- rock-salt SnP [Fm-3m]: PBEsol, harmonic ratio of upper to lower edge frequency of the lowest phonon band gap (PBEsol, 1 if no gap) 1, ZPE (PBEsol) 28.9 meV per atom, phonon entropy at 298 K calculated with the PBEsol functional 70.6 J/(mol K), PBEsol harmonic phonon heat capacity CV at 298 K 47.2 J/(mol K)
- LiBO₂ [Pna2₁]: PBEsol, harmonic ratio of upper to lower edge frequency of the lowest phonon band gap (PBEsol, 1 if no gap) 1, ZPE (PBEsol) 112.2 meV per atom, phonon entropy at 298 K calculated with the PBEsol functional 35.2 J/(mol K), PBEsol harmonic phonon heat capacity CV at 298 K 54.0 J/(mol K); vs measured: LiBO2 (P21/c): standard entropy 51.5 J/(mol K) (298.15 K), heat capacity 59.8 J/(mol K) (298.15 K)
- NaSbN₂ [R-3m], element: Sb: PBEsol, harmonic ratio of upper to lower edge frequency of the lowest phonon band gap (PBEsol, 1 if no gap) 1.22, ZPE (PBEsol) 63.4 meV per atom, phonon entropy at 298 K calculated with the PBEsol functional 77.6 J/(mol K), PBEsol harmonic phonon heat capacity CV at 298 K 78.0 J/(mol K), average Sb vibrational frequency (PBEsol) 201 cm-1, DFT-PBEsol per-axis ⟨u²⟩^(1/2) of Sb at T = 298 K 0.057 Å
- KBaAlF6 [P3m1]: PBEsol, harmonic ratio of upper to lower edge frequency of the lowest phonon band gap (PBEsol, 1 if no gap) 1.06, ZPE (PBEsol) 49.5 meV per atom, phonon entropy at 298 K calculated with the PBEsol functional 234.0 J/(mol K)
- PoTe [Fm-3m]: PBEsol, harmonic ratio of upper to lower edge frequency of the lowest phonon band gap (PBEsol, 1 if no gap) 1, ZPE (PBEsol) 12.8 meV per atom, phonon entropy at 298 K calculated with the PBEsol functional 109.4 J/(mol K)
- NaN3 [I4/mcm], element: Na: PBEsol, harmonic ratio of upper to lower edge frequency of the lowest phonon band gap (PBEsol, 1 if no gap) 2.26, ZPE (PBEsol) 93.5 meV per atom, phonon entropy at 298 K calculated with the PBEsol functional 95.6 J/(mol K), average Na vibrational frequency (PBEsol) 139 cm-1, Na-sublattice mean force constant with the PBEsol functional 29 N/m, DFT-PBEsol per-axis ⟨u²⟩^(1/2) of Na at T = 0 K 0.0763 Å; vs measured: NaN3 (R-3m): standard entropy 96.9 J/(mol K) (298.15 K)
- CoLi₂F₄ [C2/m]: PBEsol, harmonic ratio of upper to lower edge frequency of the lowest phonon band gap (PBEsol, 1 if no gap) 1, ZPE (PBEsol) 54.3 meV per atom, phonon entropy at 298 K calculated with the PBEsol functional 155.4 J/(mol K)
- PrPdZn4 [P-6m2]: PBEsol, harmonic ratio of upper to lower edge frequency of the lowest phonon band gap (PBEsol, 1 if no gap) 1, ZPE (PBEsol) 23.6 meV per atom, phonon entropy at 298 K calculated with the PBEsol functional 238.8 J/(mol K)
- fcc ScH₂, element: H: PBEsol, harmonic ratio of upper to lower edge frequency of the lowest phonon band gap (PBEsol, 1 if no gap) 3.13, ZPE (PBEsol) 151.2 meV per atom, phonon entropy at 298 K calculated with the PBEsol functional 27.9 J/(mol K), PBEsol harmonic phonon heat capacity CV at 298 K 29.7 J/(mol K), average H vibrational frequency (PBEsol) 1109 cm-1, DFT-PBEsol per-axis ⟨u²⟩^(1/2) of H at T = 298 K 0.132 Å
- FeMgSiO₄ [Imma], element: Si: PBEsol, harmonic ratio of upper to lower edge frequency of the lowest phonon band gap (PBEsol, 1 if no gap) 1.35, ZPE (PBEsol) 78.0 meV per atom, phonon entropy at 298 K calculated with the PBEsol functional 106.4 J/(mol K), PBEsol harmonic phonon heat capacity CV at 298 K 123.9 J/(mol K), average Si vibrational frequency (PBEsol) 539 cm-1, DFT-PBEsol per-axis ⟨u²⟩^(1/2) of Si at T = 298 K 0.058 Å
- quadruple perovskite CaCu3Fe4O12 [Im-3], element: Cu: PBEsol, harmonic ratio of upper to lower edge frequency of the lowest phonon band gap (PBEsol, 1 if no gap) 1.06, ZPE (PBEsol) 70.0 meV per atom, phonon entropy at 298 K calculated with the PBEsol functional 324 J/(mol K), average Cu vibrational frequency (PBEsol) 245 cm-1, Cu-sublattice mean force constant with the PBEsol functional 287 N/m, DFT-PBEsol per-axis ⟨u²⟩^(1/2) of Cu at T = 0 K 0.0365 Å
- Al₅Mo₂Li [P4/mmm]: PBEsol, harmonic ratio of upper to lower edge frequency of the lowest phonon band gap (PBEsol, 1 if no gap) 1.08, ZPE (PBEsol) 52.7 meV per atom, phonon entropy at 298 K calculated with the PBEsol functional 169.6 J/(mol K), PBEsol harmonic phonon heat capacity CV at 298 K 168.8 J/(mol K)
- BaRe2P2 [I4/mmm]: PBEsol, harmonic ratio of upper to lower edge frequency of the lowest phonon band gap (PBEsol, 1 if no gap) 1.86, ZPE (PBEsol) 36.6 meV per atom, phonon entropy at 298 K calculated with the PBEsol functional 167.0 J/(mol K)
- RhTaGe [Pnma], element: Ge: PBEsol, harmonic ratio of upper to lower edge frequency of the lowest phonon band gap (PBEsol, 1 if no gap) 1.08, ZPE (PBEsol) 32.7 meV per atom, phonon entropy at 298 K calculated with the PBEsol functional 97.2 J/(mol K), average Ge vibrational frequency (PBEsol) 228 cm-1, Ge-sublattice mean force constant with the PBEsol functional 245 N/m, DFT-PBEsol per-axis ⟨u²⟩^(1/2) of Ge at T = 0 K 0.035 Å
- TaLi₂P₂ [P-3m1]: PBEsol, harmonic ratio of upper to lower edge frequency of the lowest phonon band gap (PBEsol, 1 if no gap) 1.63, ZPE (PBEsol) 53.2 meV per atom, phonon entropy at 298 K calculated with the PBEsol functional 121.0 J/(mol K)
- PaCsS₃ [Pm-3m], element: Cs: PBEsol, harmonic ratio of upper to lower edge frequency of the lowest phonon band gap (PBEsol, 1 if no gap) 1.39, ZPE (PBEsol) 26.1 meV per atom, phonon entropy at 298 K calculated with the PBEsol functional 202.0 J/(mol K), PBEsol harmonic phonon heat capacity CV at 298 K 118.5 J/(mol K), octahedral tilt mode frequency (PBEsol, negative if imaginary) 58 cm-1, average Cs vibrational frequency (PBEsol) 57 cm-1